According to r2SCAN meta-GGA, GeH3AsO6 (space group P63) has a cell volume (22 atoms) of 197.1 Å³.
At the r2SCAN meta-GGA level, Ir3Co (space group Pm-3m) shows a volume of the conventional unit cell of 53.47 Å³ and a number of formula units Z of 1.
At the GFN1-xTB (tight binding) level, Al3Ga4NP6 (space group R3m) shows a cell volume (hexagonal axes) of 870.6 Å³ and a number of atoms in the cell of 42.
According to HSE06 hybrid DFT, NaBaCdP (space group P4/nmm) has a volume of the unit cell (Z = 2) of 238.2 Å³.
At the SevenNet-0 (machine-learned potential) level, CoFe2Si (space group I4/mmm) shows a conventional cell volume (Z = 2) of 87.14 Å³.
At the r²SCAN+rVV10 level, AlGaCu2Te4 (space group I-4) shows a conventional cell volume (16 atoms) of 431.5 Å³.
At the GGA-PBE level, CoTa4P (space group P4/mcc) shows a unit-cell volume (12 atoms) of 188.3 Å³.
At the DFT-LDA level, BiAgAsI (space group R3m) shows a conventional cell volume (hexagonal axes, 12 atoms) of 321.5 Å³ and a volume per atom of 26.79 Å³.
According to r²SCAN+rVV10, Mn2SrP2 (space group Pnma) has a unit cell volume (20 atoms) of 401.2 Å³ and a volume per atom of 20.06 Å³.
According to PET-OMAD-S (machine-learned potential), Hg2MgS3 (space group Cc) has a unit cell volume of 582.6 Å³ and a number of formula units Z of 4.
At the r2SCAN meta-GGA level, CoMnCa2Si2 (space group P4/nmm) shows a conventional cell volume (Z = 2) of 233.6 Å³.
At the rev-vdW-DF2 level, InB2N2As (space group P3m1) shows a cell volume V (6 atoms) of 65.44 Å³.
At the GGA-PBE level, A-type yttrium sesquioxide (space group P-3m1) shows a cell volume V of 68.79 Å³ and a number of formula units Z of 1.
At the GGA-PBE level, Sn2Au2Ag3Pd (space group Pm) shows a volume of the conventional unit cell (Z = 1) of 150.8 Å³ and a volume per atom of 18.85 Å³.
According to HSE06 hybrid DFT, InZn2PN4 (space group Pc) has a volume of the unit cell of 185.3 Å³ and a number of atoms in the cell of 16.
According to GAM, Hf2Ti2CN3 (space group Cmmm) has a cell volume V (Z = 2) of 175.7 Å³.
At the HSE06+D3 level, ScClIBr (space group C2) shows a volume of the unit cell (16 atoms) of 549.1 Å³.
According to r2SCAN meta-GGA, Pb2SiGeO6 (space group Fm-3m) has a unit cell volume of 430.9 Å³ and a number of atoms in the cell of 40.
According to MACE-MPA-0 (machine-learned potential), Sc4SiGeTe2 (space group P2/m) has a unit cell volume of 186.0 Å³ and a number of formula units Z of 1.
According to GGA-PBEsol, CoPtNi (space group I4mm) has a cell volume V of 72.70 Å³, a number of atoms in the cell of 6 and a volume per atom of 12.12 Å³.
According to GGA-PBE, LiVF3 (space group R3c) has a cell volume V (hexagonal axes) of 339.0 Å³ and a number of atoms in the cell of 30.
At the SevenNet-0 (machine-learned potential) level, B27 titanium monosilicide shows a unit cell volume (8 atoms) of 119.6 Å³ and a volume per atom of 14.95 Å³.
At the r2SCAN meta-GGA level, BiAlO3 (space group Cc) shows a unit-cell volume (Z = 4) of 299.8 Å³.
According to PET-MAD-S 1.6+D3(BJ) (machine-learned potential), AgKF6 (space group R-3m) has a unit cell volume (hexagonal axes) of 344.9 Å³ and a number of atoms in the cell of 24.
According to r2SCAN meta-GGA, Mg2SnGe2O8 (space group C2/m) has a unit cell volume (Z = 2) of 284.0 Å³ and a volume per atom of 10.92 Å³.
According to r²SCAN+rVV10, RbCuPdSe5 (space group P21/m) has a volume of the conventional unit cell of 400.5 Å³ and a number of atoms in the cell of 16.
According to PET-OMat-S (machine-learned potential), BiLi2RbBr3Cl3 (space group P1) has a cell volume V (Z = 1) of 333.4 Å³.
At the SevenNet-l3i5 (machine-learned potential) level, Co2MoNb2Ta (space group Fmm2) shows a unit cell volume of 366.3 Å³ and a number of formula units Z of 4.
According to GGA-PBEsol, ordered BaS0.5Te0.5 (space group P4/nmm) has a unit-cell volume of 325.7 Å³, a number of atoms in the cell of 8 and a volume per atom of 40.72 Å³.
According to GGA-PBEsol, Sn6S3TeSe2 (space group Cm) has a volume of the conventional unit cell (24 atoms) of 615.7 Å³ and a volume per atom of 25.65 Å³.
According to r2SCAN meta-GGA, InSn2Au (space group P4/mmm) has a volume of the unit cell of 95.85 Å³, a number of atoms in the cell of 4 and a volume per atom of 23.96 Å³.
According to SCAN, AgBa2P (space group R3m) has a cell volume (hexagonal axes, Z = 3) of 456.7 Å³.